First-principles data

According to DFT (r2SCAN), NaCl-type MoN has a conventional cell volume of 81.16 Å³ and a number of atoms in the cell of 8.

According to r2SCAN+rVV10, Zn4BeS5 (I-4m2, no. 119) has a conventional cell volume of 366.4 Å³ and a number of atoms in the cell of 20.

According to SevenNet-l3i5 (machine-learned potential), GeTiO4 (Cmmm, no. 65) has a cell volume V of 122.7 Å³ and a number of formula units Z of 2.

At the vdW-DF2 level, SrMg2Se3 (Immm) shows a conventional cell volume (12 atoms) of 314.5 Å³.